Computed values

| formula | space group | functional | (1/ρ)(dρ/dT) at 300 K [% per K] | ρ(77 K) [μΩ·cm] | 8 nm wire resistivity at 300 K along the best of three axes [μΩ·cm] | electronic mean free path λ at T = 300 K weighted by contribution to the current [nm] | Drude scattering time τ at 300 K [fs] | Wiedemann–Franz electronic thermal conductivity at 300 K [W/(m K)] |
|---|---|---|---|---|---|---|---|---|
| C15 W₂Hf | Fd3̄m, #227 | DFT-r2SCAN | 0.36 | 1.6 | 31 | 18 | 22 | 69 |
| hexagonal Ni₂ThH₂ | P6/mmm, #191 | PBEsol + SOC | 0.41 | 3.0 | 17 | 6.5 | 11 | 43 |
| monoclinic Zn₂Sr₃Ge₄ | C2/m, #12 | DFT-r2SCAN | 0.35 | 19 | 66 | 5.8 | 10 | 7.7 |
| La2Rh2In | P4/mbm | DFT-r2SCAN | 0.34 | 30 | 110 | 2.1 | 4.7 | 5.5 |
| PdSbSe | P213 | DFT-r2SCAN | 0.35 | 8.0 | 95 | 9.1 | 13 | 16 |
| monoclinic Ni₅Ba₂Ge₄ | C2/m, #12 | DFT-r2SCAN | 0.35 | 14 | 46 | 3.4 | 7.9 | 11 |
| ThCr2Si2-type Ir₂YSi₂ | - | DFT-r2SCAN | 0.39 | 2.5 | 22 | 11 | 14 | 41 |
| delta-elemental chromium | - | DFT-r2SCAN | 0.41 | 1.5 | 35 | 6.6 | 16 | 34 |